DFT results

PdPtGe2S8 [#12] / rev-vdW-DF2 / unit cell volume (Z = 2) 457.3 Å³
Y3Pd2Al7 intermetallic [#166] / r²SCAN / cell volume V (hexagonal axes, 36 atoms) 676.3 Å³
samarium cobalt oxide SmCoO3 [#62] / GGA-PBE / cell volume V 217.6 Å³ / number of formula units Z 4 / volume per atom 10.88 Å³
Na3H2Cl [#164] / r²SCAN / unit-cell volume 101.9 Å³ / number of atoms in the cell 6